Computed values

Q: What does DFT (r2SCAN) give for NbFe4Al [F-43m]?
A: The magnetisation μ0M is 1.15 T and the P(EF) is 17 %.

Task: estimate the DFT (r2SCAN) result for La5Ir2In [I4/mcm].
Answer: magnetisation μ0M 0.044 T and P(EF) -5 %

Q: What does r2SCAN+U give for MnFr₂F₆ [Fm-3m, No. 225]?
A: The magnetisation μ0M is 0.18 T.

Task: estimate the DFT (r2SCAN) result for NbCrFe [Amm2].
Answer: magnetisation μ0M 0.12 T and P(EF) -18 %